Calculated properties

HSE06 predicts that tetragonal Ba$_3$Hf$_2$O$_7$ in I4/mmm has a computed electronic band gap of 5.21 eV.
HSEsol gives a sheet of CaMgSbI (two layers, turned 180°, I over I) a computed electronic band gap of 2.06 eV.
optB88-vdW gives monoclinic ordered TaGe$_{0.5}$Si$_{1.5}$ in C2 a computed electronic band gap of 0.00 eV. Experiment gives TaGe0.5Si1.5 (alloy) a band gap of 0 eV (metallic, no gap).
r²SCAN+rVV10 predicts that monoclinic C$_9$H$_8$MgN$_2$O$_6$ in Cc has a computed electronic band gap of 3.71 eV.